DFT results

compound; space group; method; result
monoclinic La2CoHfO6; C2/m; r2SCAN+U; "cell volume V 265.0 Å³; number of formula units Z 2"
cubic Ge5C3; P-43m; PET-OMat-S (machine-learned potential); "volume of the unit cell (8 atoms) 117.7 Å³; volume per atom 14.71 Å³"
tetragonal KInTe2; I4/mcm; DFT (r2SCAN); unit cell volume (Z = 4) 563.4 Å³
PbAt2; P63mc; rVV10; "volume of the conventional unit cell 271.4 Å³; number of formula units Z 2"